Calculated properties

r2SCAN predicts that Na₂Cu₆S₅ (space group No. 119) has a volume of the unit cell of 423.5 Å³ and a number of atoms in the cell of 26.
r²SCAN+U predicts that Cs₂LiCeCl₆ elpasolite has a volume of the unit cell of 1221 Å³ and a number of formula units Z of 4.
r2SCAN gives TiNb₂O₆ (space group No. 136) a volume of the unit cell of 203.9 Å³ and a number of formula units Z of 2.
r²SCANh predicts that Ca8Mg8(NO4)(AsO4)7F8 (space group C2) has a volume of the unit cell of 1517 Å³, a number of atoms in the cell of 128 and a volume per atom of 11.85 Å³.
PBEsol predicts that Cd₆Zn (space group No. 148) has a volume of the unit cell (hexagonal axes) of 428.2 Å³ and a number of atoms in the cell of 21.
r²SCAN+rVV10 gives MgHg₄Te₅ (space group No. 119) a volume of the unit cell of 689.0 Å³, a number of atoms in the cell of 20 and a volume per atom of 34.45 Å³.
PBEsol predicts that LaCuSnS₃ (space group No. 59) has a volume of the unit cell (12 atoms) of 261.7 Å³.
MACE-MPA-0 (machine-learned potential) gives Hf2NbV5S12 (space group P1) a volume of the unit cell of 393.3 Å³ and a number of formula units Z of 1.